Simulation summary

compound; symmetry; case; functional; remark; result
Eu1 I4 Yb1; P2/m; -; r2SCAN+rVV10 shifted to the HSE06 gap; -; "static refractive index n(0) 1.94; electronic contribution to the dielectric constant 3.78; RI at 589 nm 2.02; zero-frequency electronic birefringence Δn(0) 0.088; birefringence at 589 nm 0.134; Abbe number 12"
C16H14N2O4S; P-1; -; r2SCAN+rVV10; -; average electron effective mass 14.00 m₀
Ag1 Cu1 F6 Ir1; P42nm; -; DFT-HSE06; -; largest absolute integrated magnetization in any Cu atomic sphere 0.82 Bohr magnetons
Ge2 Si1 Sn1; Pmc21; neutral Ge(Si), calculated in a cell of 32 atoms; DFT-HSE06; -; "theoretical largest spacing between adjacent energy levels near the Fermi level 0.331 eV; theoretical highest occupied to lowest unoccupied eigenvalue gap 0.331 eV"
Nb4 Si3 W1; I4/mcm; -; DFT-r2SCAN; -; ρλ figure of merit along the worst transport axis 21.0 ×10⁻¹⁶ Ω m²
Ni2 O8 Rh3; C2/m; -; r2SCAN+U; -; "Fermi-level DOS projected onto Ni 3d orbitals (per eV per Ni atom) 0.18; Fermi-level DOS projected onto Rh 4d orbitals (per eV per Rh atom) 0.83; Fermi-level DOS projected onto O 2p orbitals (per eV per O atom) 0.28"
In4 La5 Pd1; P4/mmm; -; DFT-r2SCAN; -; theoretical band-gap energy 0.00 eV
Cr5 V1 W4; P4/mmm; -; DFT-r2SCAN; -; net magnetic moment μ 0.10 μB per atom
caesium hexachloroosmate; Fm-3m; -; DFT-HSE06; -; theoretical band-gap energy 1.58 eV
Al1 Mg1 Rh1 Ti1; F-43m; for T = 300 K; DFT-r2SCAN; -; "phonon thermal conductivity 12 W/(m K); lattice thermal conductivity κ_pure of isotopically pure material 12 W/(m K); κL at 100 nm grain size 7.9 W/(m K); thermal diffusivity due to phonons 4.9 mm²/s; volumetric specific heat at constant volume 2.43 MJ/(m³ K); anharmonic phonon linewidth as a percentage of phonon frequency (weighted by heat capacity) 0.96"
As1 Cu1 Ge2 Hg1 P3; P1; -; DFT-r2SCAN; -; formation energy from the elements -0.02 eV per atom
RbHg2UCl6; P-3m1; -; r2SCAN+rVV10; -; "energy above hull (E_hull) 144 meV atom⁻¹; cohesive energy (E_coh) 3.22 eV per atom; density 4.52 g/cc; DFT+SOC formation energy -1.592 eV per atom"
Ru2 Sn7 Y3; Cmmm; -; DFT-r2SCAN; -; ⟨ε2^inter⟩ (800–2500 nm) 33
β-osmium tetraphosphide; -; -; DFT-r2SCAN; -; "electronic contribution to the dielectric constant 14.8; lattice contribution to the permittivity ε_latt 4.11; index of refraction 3.85; linear birefringence 0.150; below-gap reflectance 0.345; electronic dipole polarizability 15.4 Å³ per formula unit"
Mg3 S4 Sr1; P4/mmm; -; DFT-HSE06; -; theoretical band-gap energy 3.17 eV
CdMnGa4S8; P-4; -; r2SCAN+rVV10; -; volume 21.9 Å³ per atom
SrMgZnSi2; I-4m2; -; DFT-r2SCAN; -; "modulus of elasticity in shear 45.4 GPa; elastic modulus 110 GPa; Poisson ratio 0.21; density 3.75 g/cc; B 62.2 GPa; universal anisotropic index 0.08"
Sr3InO; P63/mmc; -; r2SCAN+rVV10; -; volume 28.7 Å³ per atom
wurtzite zinc sulfide; P63mc; ε_[11-20] = -1.6%, uniaxial; PET-OMAD-S (machine-learned potential); -; "strain energy 1.524 meV atom⁻¹; uniaxial stress (tension positive) -1.592 GPa"
Bi2CuO4; P4/ncc; -; DFT-r2SCAN; -; "mean Bader atomic volume of bismuth 21.0 Å³; mean Bader atomic volume of copper 10.6 Å³; mean Bader atomic volume of oxygen 13.3 Å³"
Ni1 Pt1 Zn3; C2/c; (001) facet, slab thickness = 8.6 Å; WC; -; theoretical band-gap energy 0.00 eV
CdBi2; C2/m; -; r2SCAN+rVV10; -; "interband ε2 at 3 eV 10; interband ε2 at 5 eV 3.0"
Ca2ScNbO6; C2/m; -; r2SCAN shifted to the HSE06 gap; -; "direct absorption onset at α = 1 μm⁻¹ 5.03 eV; theoretical absorption threshold measured from the band-gap energy 0.35 eV; direct absorption onset at α = 10 μm⁻¹ 5.17 eV; optical absorption coefficient for vertical transitions at a wavelength of 589 nm 0.00 per μm; ideal solar cell efficiency for a 0.5 μm thick absorber with direct absorption only 0.0 %"
Pt1 Se8 Sn2 Zr1; P2/m; external pressure of 2 GPa; r2SCAN+D3(BJ); -; volume 24.0 Å³ per atom
Cl4 Mn1 Na2; Pbam; -; r2SCAN+U; -; net magnetic moment μ 0.00 μB per atom
C1 S3 Sc8 Te4; R-3m; -; DFT-r2SCAN; -; "interband ε2 at 0.5 eV 34; interband ε2 at 0.75 eV 21; interband ε2 at 1 eV 16; interband ε2 at 1.25 eV 12; interband ε2 at 1.5 eV 11; interband ε2 at 2 eV 9.9"
rubidium hexafluorotantalate; Fm-3m; -; G0W0+BSE; -; "binding energy of the lowest Q = 0 exciton 4.925 eV; energy of the first bright exciton 7.175 eV; index of refraction n at a wavelength of 589 nm accounting for electron-hole attraction 1.324"
B1 N4 P1 Si1; R3; -; PET-OMat-S (machine-learned potential); without LO-TO splitting; top zone-centre optical mode 1358 cm⁻¹
Al1 Ba1 In3; I4mm; -; DFT-r2SCAN; -; "modulus of elasticity in shear 24.7 GPa; elastic modulus 62.3 GPa; Poisson ratio 0.26; density 5.96 g/cc; B 43.9 GPa; universal anisotropic index 0.23"
F8 K2 Na1 Th1; Pmmm; -; DFT-r2SCAN; -; me*[010] 5.7 m₀
Al3 P1 Sb2; P3m1; -; DFT-r2SCAN; -; minimum optical phonon frequency ω_min at the Γ point (imaginary modes negative) 36.33 cm⁻¹
Bi2 Pd4 Pt1; C2/m; -; DFT-r2SCAN; -; "Bi 6p orbital occupancy per atom 3.0; centre of gravity of the occupied Bi 6p states with respect to the Fermi energy -4.16 eV"